Simulation summary

BiOCl (001) [P4/nmm] on a MoS2 (0001) [R3m] substrate was studied in r²SCAN+rVV10 with HSE06 band edges, where its valence offset (film less substrate) equals -2.54 eV and its conduction offset (film less substrate) equals -0.592 eV.